- Cr₅Ir (No. 123): DFT (r2SCAN) plasma frequency 2.58 eV, square root of the mean-square Fermi velocity 2.11 ×10⁵ m/s, ρλ 18.3 ×10⁻¹⁶ Ω m², lowest plasma frequency ωp 2.13 eV, largest principal plasma frequency 2.77 eV, product of resistivity and electron mean free path along the most favourable axis 15.6 ×10⁻¹⁶ Ω m²